Computed values

AcCoO₆Rh in P312 by r2SCAN+U => actinium 5f occupation number per atom 0.4, DOS-weighted average of E − E_VBM over occupied Ac 5f states -2.83 eV, oxygen 2p occupation number per atom 4.7, DOS-weighted average of E − E_VBM over occupied O 2p states -3.05 eV
Ca₂MgO₃ in Immm by DFT-r2SCAN (remark: has imaginary modes) => maximum imaginary frequency in the phonon spectrum (given as negative) -35 cm-1, maximum phonon frequency 627 cm-1, highest Γ-point LO phonon wavenumber 627 cm-1
AsNiTe₄ in P2/m by r2SCAN+rVV10 => tellurium 5s occupation number per atom 1.9, mean energy of the filled tellurium 5s states measured from the Fermi level -11.33 eV, tellurium 5p occupation number per atom 4.1, mean energy of the filled tellurium 5p states measured from the Fermi level -3.04 eV
yavapaiite-type GeO₈P₂Sr in C2/m by DFT-r2SCAN => minimum optical phonon frequency ω_min at the Γ point (imaginary modes negative) 58.48 cm-1, average electronic part of the relative permittivity 2.803, polarization-averaged long-wavelength refractive index 1.674
Y6C3Se2S in C2/m by PET-MAD-S 1.6 (machine-learned potential) => volume per atom 19.8 Å³ per atom
In₂Pd₉Sb in P4/mmm, Ag dopant on an In site, 1 out of 8 by DFT-r2SCAN => a-axis length 3.993 Å, lattice constant c 12.05 Å, ⟨d_NN⟩ (dopant site, 12-fold coordination) 2.842 Å, change in average atomic volume -0.225 %
Na₂Co(SeO₄)₂·2H₂O in P1̄ by DFT-HSE06 => max abs(m) in Co atomic spheres 2.63 μ_B
BaNb₂O₆Ti₂ in P4/mmm by r2SCAN+U => Ti quadrupolar coupling magnitude 29.2 MHz, highest ν_NQR(Ti) 6.26 MHz, EFG V_zz (Nb) -4.84 ×10²¹ V/m², quadrupole asymmetry parameter for niobium 0.22, Nb quadrupolar coupling magnitude 37.4 MHz, highest ν_NQR(Nb) 6.22 MHz
AlCaPtSr in R3m by r2SCAN+rVV10 => Sr 4d partial density of states at the Fermi level per eV per Sr atom 0.63, Ca 3d partial density of states at the Fermi level per eV per Ca atom 0.45, Pt 5d partial density of states at the Fermi level per eV per Pt atom 0.20, Al 3p partial density of states at the Fermi level per eV per Al atom 0.97
Pt3Ge in Cmcm by DFT-r2SCAN => σ_abs/V for a small spherical nanoparticle in water at λ = 400–700 nm 15 μm²/μm³, σ_abs/V for a small spherical nanoparticle in water at λ = 700–1350 nm 4.2 μm²/μm³
CdMnGeO4 in Pnma by r2SCAN+U+rVV10 => volume per atom 12.8 Å³ per atom
NiPd5Pt2 in I4/mmm by DFT-r2SCAN => ⟨V_Bader⟩(Ni) 11.2 Å³, ⟨V_Bader⟩(Pd) 14.6 Å³, ⟨V_Bader⟩(Pt) 16.3 Å³